Simulation summary

According to DFT-PBE, InAgO (Cmme) has a conventional cell volume (12 atoms) of 248.9 Å³ and a volume per atom of 20.74 Å³.
At the DFT-r2SCAN level, Ca2Au3Al (Fmmm) shows a cell volume (48 atoms) of 1072 Å³.
According to DFT-r2SCAN, orthorhombic W2RhIr5 (Amm2) has a unit-cell volume (16 atoms) of 229.9 Å³.
At the r²SCAN+U level, rhombohedral ZnMnF6 (R-3) shows a cell volume V (hexagonal axes) of 280.8 Å³, a number of formula units Z of 3 and a volume per atom of 11.70 Å³.
According to TM, tetragonal Ba2CoAgN (P4/mmm) has a unit cell volume of 115.8 Å³ and a number of formula units Z of 1.
At the DFT (LDA) level, ZrGeO4 (I-4m2) shows a conventional cell volume of 145.9 Å³, a number of atoms in the cell of 12 and a volume per atom of 12.16 Å³.
At the PET-MAD-S 1.6 (machine-learned potential) level, orthorhombic GaAl2B2P5 (Imm2) shows a unit cell volume of 331.3 Å³, a number of formula units Z of 2 and a volume per atom of 16.56 Å³.
According to DFT-r2SCAN, monoclinic NaTa3O8 (C2/c) has a unit cell volume of 581.8 Å³, a number of atoms in the cell of 48 and a volume per atom of 12.12 Å³.
At the MS2 level, isoferroplatinum (FePt3) shows a volume of the unit cell (Z = 1) of 57.20 Å³.
At the DFT-r2SCAN level, NaPdAlF6 (P-31c) shows a volume of the conventional unit cell (18 atoms) of 227.2 Å³.
According to PET-OMat-S (machine-learned potential), orthorhombic La2CdSn (Amm2) has a cell volume V of 259.8 Å³ and a number of atoms in the cell of 8.
At the WC level, Sc2TiS4 (Cmmm) shows a cell volume V (14 atoms) of 259.1 Å³ and a volume per atom of 18.51 Å³.
At the r²SCAN+rVV10 level, trigonal CsPt2IrSe6 (P-31m) shows a volume of the conventional unit cell of 301.5 Å³, a number of atoms in the cell of 10 and a volume per atom of 30.15 Å³.
According to DFT-r2SCAN, monoclinic Ba2NdReO6 (C2/m) has a volume of the unit cell (40 atoms) of 622.8 Å³.
At the DFT-r2SCAN level, tetragonal Li2CuPS4 (I-42m) shows a conventional cell volume (16 atoms) of 291.9 Å³.
At the PET-OMat-S+D3(BJ) (machine-learned potential) level, Se (P21/c) shows a conventional cell volume of 946.3 Å³ and a number of atoms in the cell of 32.